DFT results

According to DFT (r2SCAN), Mn₂NiGe (space group P4/mmm) has an E_above_hull of 42 meV atom⁻¹, a cohesive energy per atom of 3.97 eV atom⁻¹, a density of states at the Fermi level of 0.57 per eV per atom, a band-structure Sommerfeld coefficient γ_band of 5.40 mJ/(mol K²) and a crystal density of 7.66 g/cm³.
At the DFT (r2SCAN) level, Y₉Mg₄Co (space group P6₃/mmc) shows an E_above_hull of 0.0 meV atom⁻¹, a cohesive energy per atom of 3.57 eV atom⁻¹, a density of states at the Fermi level of 0.67 per eV per atom, a band-structure Sommerfeld coefficient γ_band of 22.3 mJ/(mol K²) and a crystal density of 4.00 g/cm³.
According to DFT (r2SCAN), La₂YB₁₀O₁₉ (space group C2) has an E_above_hull of 66 meV atom⁻¹, a cohesive energy per atom of 6.87 eV atom⁻¹, a density of states at the Fermi level of 0.18 per eV per atom, a band-structure Sommerfeld coefficient γ_band of 14.1 mJ/(mol K²) and a crystal density of 3.88 g/cm³.
At the r2SCAN+rVV10 level, LaIrBr (space group P-3m1) shows an E_above_hull of 12 meV atom⁻¹, a cohesive energy per atom of 5.89 eV atom⁻¹, a density of states at the Fermi level of 0.23 per eV per atom, a band-structure Sommerfeld coefficient γ_band of 1.62 mJ/(mol K²), a crystal density of 7.89 g/cm³ and a formation energy with SOC of -1.449 eV atom⁻¹.
At the r2SCAN+rVV10 level, BaLa3Te4 (space group Cmmm) shows an E_above_hull of 33 meV atom⁻¹, a cohesive energy per atom of 4.99 eV atom⁻¹, a density of states at the Fermi level of 0.58 per eV per atom, a band-structure Sommerfeld coefficient γ_band of 10.88 mJ/(mol K²), a crystal density of 6.21 g/cm³ and a formation energy with SOC of -1.871 eV atom⁻¹.
According to DFT (r2SCAN), PtCuAg₂ (space group R3m) has an E_above_hull of 68 meV atom⁻¹, a cohesive energy per atom of 3.85 eV atom⁻¹, a density of states at the Fermi level of 0.33 per eV per atom, a band-structure Sommerfeld coefficient γ_band of 3.12 mJ/(mol K²), a crystal density of 12.88 g/cm³ and a formation energy with SOC of -0.017 eV atom⁻¹.
According to DFT (r2SCAN), Ti3RhC2 (space group P63/mmc) has an E_above_hull of 50 meV atom⁻¹, a cohesive energy per atom of 6.68 eV atom⁻¹, a density of states at the Fermi level of 0.31 per eV per atom, a band-structure Sommerfeld coefficient γ_band of 4.32 mJ/(mol K²) and a crystal density of 6.32 g/cm³.
According to DFT (r2SCAN), Cs2TmTe3O12 (space group R-3m) has an E_above_hull of 5 meV atom⁻¹, a density of states at the Fermi level of 0.35 per eV per atom, a band-structure Sommerfeld coefficient γ_band of 14.6 mJ/(mol K²), a crystal density of 5.82 g/cm³, a total magnetic moment without the 4f contribution of 1 μB per formula unit and a formation energy with SOC of -1.639 eV atom⁻¹.